{"compound": "AgGeInS4", "space_group": "I-4", "method": "r2SCAN", "volume [Å³ per atom]": 24}